First-principles data

compound & functional & binding energy per unit area [meV/Å²] & interlayer separation [Å] & interfacial dipole shift [eV] \\
\hline
SnSe2/ZnPS3 vdW heterojunction & r2SCAN+rVV10 & 12.9 & 3.54 & -0.00587 \\